First-principles data

| Crystal | Symmetry | System | Theory | Remark | Result |
|---|---|---|---|---|---|
| Ti2Co3Ag2 | R3m, rhombohedral | - | PBEsol | doubtful: two programs disagree under PBEsol | spin polarization near the Fermi level -25.21 % |
| SmBiO2Br2 | P4mm, tetragonal | 1/1 SL | OFR2 | - | spin polarization near the Fermi level 97.77 %; maximum local spin moment 4.841 μ_B |
| CsMnF6 | R-3m, rhombohedral | - | MS2 | - | spin polarization near the Fermi level 100 %; maximum local spin moment 1.954 μ_B |
| Sr4Mg3Ag | - | slab cut parallel to the (110) plane, roughly 11 angstroms thick, using the ordered phase's crystallographic axes, outermost strontium atoms replaced by europium | PBEsol | - | spin polarization near the Fermi level 9.15 %; maximum local spin moment 7.010 μ_B |
| TiPdTe4 | P-3m1 | on the lattice of PtPdTe4 | OFR2 | - | spin polarization near the Fermi level 60.46 %; maximum local spin moment 0.417 μ_B |